Computed values

Ca3Pd2Zn2 (Pbcm) by r²SCAN -> plasma frequency 2.67 eV, r.m.s. Fermi speed 3.46 ×10⁵ m/s, resistivity–mean free path product (ρλ) 26.1 ×10⁻¹⁶ Ω m², minimum plasma frequency 2.40 eV, largest intraband plasma frequency 2.85 eV, figure of merit ρλ along the optimal transport axis 22.5 ×10⁻¹⁶ Ω m²
Ti2Pt2GaAl (P-6m2) by r²SCAN -> plasma frequency 3.45 eV, r.m.s. Fermi speed 4.17 ×10⁵ m/s, resistivity–mean free path product (ρλ) 18.4 ×10⁻¹⁶ Ω m², minimum plasma frequency 3.06 eV, largest intraband plasma frequency 3.63 eV, figure of merit ρλ along the optimal transport axis 17.2 ×10⁻¹⁶ Ω m²